DFT results

La6MgZn2 [Immm]
functional: DFT-r2SCAN
La-5d N(EF) per eV per La atom: 1.40
La-4f N(EF) per eV per La atom: 0.14
Zn-3d N(EF) per eV per Zn atom: 0.018

orthorhombic Cs2CdGeS4 [Fddd]
functional: r²SCAN+rVV10
volume per atom: 31.8 Å^3/atom

Ti4Al [Imma], (121) surface
functional: DFT-r2SCAN
specific surface energy: 1.98 J m-2

SrCoC [P21/c]
functional: DFT-r2SCAN
interband contribution to ε2 at 0.5 eV: 28
interband contribution to ε2 at 0.75 eV: 23
interband contribution to ε2 at 1 eV: 23
interband contribution to ε2 at 1.25 eV: 27
interband contribution to ε2 at 1.5 eV: 15
interband contribution to ε2 at 2 eV: 14